First-principles data

K3P6N11 [P4132], O on N's site, site 12d at 0.12 0.2 0.45 | HSE06 hybrid DFT | trap level E_t − E_v (+/-) 3.62 eV | trap depth E_c − E_t (+/-) 1.78 eV
Ca3Al2As4 [C2/c], O on As's site, site 8f at 0.15 0.09 0.94, in the growth that favours it most | r²SCAN with HSE06 band edges (remark: further charges may be stable) | formation energy with the Fermi level at midgap 1.63 eV
Co₃Ru [#187] | r2SCAN meta-GGA | crystal density 9.97 g/cm3 | energy above the convex hull of competing phases 150 meV atom⁻¹ | cohesion energy 4.97 eV atom⁻¹ | electronic density of states at the Fermi level N(E_F) 0.63 per eV per atom
L12 MnNi₃, at 300 K | r2SCAN meta-GGA (remark: metallic, and in good metals electrons carry most of the heat; the lattice part leaves out scattering by electrons, so may be too high) | electronic contribution to the thermal conductivity (WF law, PBEsol, 300 K) 130 W m-1 K-1 | lattice heat conductivity 32 W m-1 K-1 | lattice thermal conductivity without isotope scattering 38 W m-1 K-1 | κ_ph with boundary scattering for 100 nm grains 25 W m-1 K-1 | thermal diffusivity due to phonons 9.6 mm²/s | ρc_v 3.39 MJ/(m³ K) | heat-capacity-weighted phonon–phonon linewidth in per cent of frequency 0.49
Y2PdSn6 [Cmmm] | r2SCAN meta-GGA | 44 component of the elastic stiffness tensor in Voigt notation 38.2 GPa | 55 component of the elastic stiffness tensor in Voigt notation 49.7 GPa | 66 component of the elastic stiffness tensor in Voigt notation 42.7 GPa
double perovskite Ca₂InTaO₆ | HSE06 hybrid DFT | theoretical direct band gap 5.85 eV | theoretical fundamental gap including spin–orbit effects 5.62 eV | theoretical lowest direct energy gap with spin–orbit effects 5.82 eV
ordered BaCu₂Sb₁.₅As₀.₅ [#115] | r2SCAN meta-GGA | EFG tensor eigenvalue V_zz for Ba 1.77 ×10²¹ V/m² | electric field gradient asymmetry η at the barium nucleus 0.31 | absolute value of the nuclear quadrupole coupling constant of barium 10.1 MHz | highest pure quadrupole resonance frequency of barium 5.12 MHz | EFG tensor eigenvalue V_zz for As -20.9 ×10²¹ V/m² | electric field gradient asymmetry η at the arsenic nucleus 0.00
TeSe₂ [#5], (2 0 1) slab, a half layer of Te termination above Se, from the bulk band edges | r²SCAN+rVV10 | E_vac − E_CBM 4.3 eV
orthorhombic SrHfO₃(010) on a cubic Ir(100) substrate | r²SCAN+rVV10 (remark: an idealized interface; this method failed its lab check) | inverse interface capacitance 1/C_i (ions frozen) -1.7 m²/F | additional equivalent oxide thickness (EOT) with clamped ions -0.6 angstrom
Pt₃Cu₃Zn₂ [#47] | r2SCAN meta-GGA | ρλ along the worst axis 13.8 ×10⁻¹⁶ Ω m²
Ga4Sb3As [P-43m], interstitial As | r²SCAN+rVV10 with HSE06 band edges | unpaired electron number in the q = +1 state 0.00 | unpaired electron number in the q = 0 state 1 | unpaired electron number in the q = -1 state 0.00
ZnAl₂S₄ [#227] | r2SCAN meta-GGA | net magnetic moment μ 0.0 Bohr magnetons per atom
La₃Mg₂Zn [#123] | r2SCAN meta-GGA | spectral extent of optical hyperbolicity 0.00 eV | ⟨ε_2^inter⟩ (800–2500 nm) 36
ScCu₄ZnAl₂ [#123] | MACE-MPA-0 (machine-learned potential) | bulk modulus K 105 GPa
Al4GeO8 [C2/m], neutral Al vacancy, site 4i at 0.46 0 0.29, Al-rich | r2SCAN meta-GGA | unrelaxed formation energy E_f 13.41 eV | ΔM_net 1 Bohr magnetons
Bi₂(SeO₃)₂(SeO₄) [#15], C dopant on an O site, site 8f at 0.02 0.23 0.93 | r²SCAN with HSE06 band edges (remark: further charges may be stable) | trap level E_t − E_v (2+/0) 2.58 eV | trap depth E_c − E_t (2+/0) 2.41 eV